First-principles data

With dielectric-dependent PBE0, we obtain for the GaN–Ge₀.₆Sc₀.₄O₁.₈ interface (remark: a learned potential made the glass) a theoretical insulator gap of 6.108 eV.